Within r2SCAN, enargite-type Cu<sub>3</sub>PSe<sub>4</sub> is found to have a frequency of the most intense IR-active phonon of 341 1/cm, an intensity of the strongest infrared line of 243 km/mol, an IR intensity summed over all modes of 741 km/mol and a highest polar LO phonon frequency of 379 1/cm.

tetragonal PdGd<sub>2</sub>BaO<sub>5</sub> (P4/mbm, tetragonal) was studied in r2SCAN and HSE06, where its frequency of the most intense IR-active phonon equals 585 1/cm, its intensity of the strongest infrared line equals 1500 km/mol, its IR intensity summed over all modes equals 7183 km/mol and its highest polar LO phonon frequency equals 707 1/cm.

Sr6CdSn(BO3)6 (R-3) was studied in r2SCAN, where its frequency of the most intense IR-active phonon equals 1175 1/cm, its intensity of the strongest infrared line equals 6769 km/mol, its IR intensity summed over all modes equals 22729 km/mol and its highest polar LO phonon frequency equals 1367 1/cm.

Within r2SCAN, rhombohedral Cu<sub>3</sub>K<sub>3</sub>P<sub>2</sub> (R-3m, rhombohedral) is found to have a frequency of the most intense IR-active phonon of 322 1/cm, an intensity of the strongest infrared line of 426 km/mol, an IR intensity summed over all modes of 985 km/mol and a highest polar LO phonon frequency of 384 1/cm.

orthorhombic MnCs<sub>2</sub>S<sub>2</sub> (Ibam, orthorhombic) was studied in r2SCAN+rVV10 and HSE06, where its frequency of the most intense IR-active phonon equals 253 1/cm, its intensity of the strongest infrared line equals 409 km/mol, its IR intensity summed over all modes equals 993 km/mol and its highest polar LO phonon frequency equals 311 1/cm.

orthorhombic Bi<sub>2</sub>MgCaBa (Cmc2<sub>1</sub>, orthorhombic) was studied in r2SCAN+rVV10 and r2SCAN, where its frequency of the most intense IR-active phonon equals 156 1/cm, its intensity of the strongest infrared line equals 295 km/mol, its IR intensity summed over all modes equals 1072 km/mol and its highest polar LO phonon frequency equals 249 1/cm.

Within r2SCAN, triclinic SrB<sub>4</sub>O<sub>6</sub>F<sub>2</sub> (P-1, triclinic) is found to have a frequency of the most intense IR-active phonon of 1103 1/cm, an intensity of the strongest infrared line of 2136 km/mol, an IR intensity summed over all modes of 10376 km/mol and a highest polar LO phonon frequency of 1515 1/cm.

orthorhombic VLa<sub>3</sub>PbO<sub>8</sub> (Cmcm, orthorhombic) was studied in r2SCAN, where its frequency of the most intense IR-active phonon equals 789 1/cm, its intensity of the strongest infrared line equals 1863 km/mol, its IR intensity summed over all modes equals 11817 km/mol and its highest polar LO phonon frequency equals 874 1/cm.

Within r2SCAN, hexagonal GaSrPO (P6<sub>3</sub>mc, hexagonal) is found to have a frequency of the most intense IR-active phonon of 306 1/cm, an intensity of the strongest infrared line of 1036 km/mol, an IR intensity summed over all modes of 2309 km/mol and a highest polar LO phonon frequency of 656 1/cm.

Within r2SCAN, orthorhombic Sr<sub>4</sub>Ba<sub>3</sub>O<sub>7</sub> (Immm, orthorhombic) is found to have a frequency of the most intense IR-active phonon of 105 1/cm, an intensity of the strongest infrared line of 1896 km/mol, an IR intensity summed over all modes of 9588 km/mol and a highest polar LO phonon frequency of 451 1/cm.

La4N2Te3 (Pnma) was studied in r2SCAN+rVV10 and r2SCAN, where its frequency of the most intense IR-active phonon equals 321 1/cm, its intensity of the strongest infrared line equals 2738 km/mol, its IR intensity summed over all modes equals 9508 km/mol and its highest polar LO phonon frequency equals 542 1/cm.

cubic K<sub>2</sub>PbNiN<sub>6</sub>O<sub>12</sub> (Fm-3, cubic) was studied in r2SCAN+U and HSE06, where its frequency of the most intense IR-active phonon equals 1341 1/cm, its intensity of the strongest infrared line equals 4638 km/mol, its IR intensity summed over all modes equals 6358 km/mol and its highest polar LO phonon frequency equals 1379 1/cm.

orthorhombic Ge<sub>2</sub>TeSe (Pmc2<sub>1</sub>, orthorhombic) was studied in r2SCAN+rVV10 and r2SCAN, where its frequency of the most intense IR-active phonon equals 94 1/cm, its intensity of the strongest infrared line equals 984 km/mol, its IR intensity summed over all modes equals 3583 km/mol and its highest polar LO phonon frequency equals 205 1/cm.

Within r2SCAN and HSE06, monoclinic CuF<sub>2</sub> is found to have a frequency of the most intense IR-active phonon of 496 1/cm, an intensity of the strongest infrared line of 236 km/mol, an IR intensity summed over all modes of 638 km/mol and a highest polar LO phonon frequency of 620 1/cm.

monoclinic HfCu<sub>2</sub>S<sub>3</sub> (P2<sub>1</sub>/m, monoclinic) was studied in r2SCAN, where its frequency of the most intense IR-active phonon equals 167 1/cm, its intensity of the strongest infrared line equals 891 km/mol, its IR intensity summed over all modes equals 1845 km/mol and its highest polar LO phonon frequency equals 401 1/cm.

trigonal CrLaTeO<sub>6</sub> (P-31c, trigonal) was studied in r2SCAN+U and HSE06, where its frequency of the most intense IR-active phonon equals 459 1/cm, its intensity of the strongest infrared line equals 2425 km/mol, its IR intensity summed over all modes equals 6840 km/mol and its highest polar LO phonon frequency equals 736 1/cm.